Simulation summary

compound & symmetry & case & theory & remark & result \\
\hline
body-centered cubic Ta (100)/monoclinic La2SiO5 (100) Schottky contact & - & - & r2SCAN+rVV10 with HSE06 band edges & this method failed a lab check: a barrier's change between two metals on one substrate & φBn 1.40 eV; φBp 4.84 eV \\
LiSc2O3 & No. 164 & - & PBEsol with the coupling to phonons & - & linear specific heat coefficient 6.31 mJ/(mol K²) \\
Ca3Ga2 & P4/mbm & - & r2SCAN & - & Vzz(Ga) 7.69 ×10²¹ V/m²; Ga quadrupolar asymmetry parameter ηQ 0.31; magnitude of e²qQ/h at the Ga site 31.8 MHz; highest NQR transition frequency for Ga 16.2 MHz \\
Ga2GeSe & No. 122 & electrons & HSE06 + spin-orbit coupling & - & thermopower at 300 K for a doping level of 1e+18 cm⁻³ -164 μV K⁻¹; thermopower at 300 K for a doping level of 1e+19 cm⁻³ -50 μV K⁻¹; thermopower at 300 K for a doping level of 1e+20 cm⁻³ -72 μV K⁻¹ \\
MoSAt & No. 216 & - & r2SCAN+rVV10 & - & Vzz(Mo) 1.39 ×10²¹ V/m²; Mo quadrupolar asymmetry parameter ηQ 0.00; magnitude of e²qQ/h at the Mo site 0.740 MHz; highest NQR transition frequency for Mo 0.222 MHz; Vzz(S) -4.44 ×10²¹ V/m²; S quadrupolar asymmetry parameter ηQ 0.00 \\
ordered Sn0.8Ge0.1Si0.1 & No. 82 & - & MACE-MPA-0 (machine-learned potential) & - & elastic stiffness coefficient c44 16.14 GPa; maximum phonon frequency at Γ (simulation cell) 270.6 cm^-1; alloy formation enthalpy from the I-4 parent compounds Ge9Si and Sn9Si 17.18 meV atom⁻¹; Hill-averaged Poisson ratio 0.350; HV (empirical estimate) 1.976 GPa; longitudinal sound velocity vl (polycrystalline) 3.252 km s⁻¹ \\
SrZrO2S & No. 99 & - & r2SCAN shifted to the HSE06 gap & - & static index of refraction (electronic only) 2.08; ε∞ 4.32; optical constant n at 589 nm 2.14; birefringence in the long-wavelength limit 0.135; Δn at 589 nm 0.162; νd 26 \\
AgZn2BO4 & I-42m & - & the study of doping limits (r2SCAN, against HSE06's band edges) & - & n-type doping limit below the conduction band minimum 1.20 eV; p-type pinning level E_pin − E_VBM 0.22 eV \\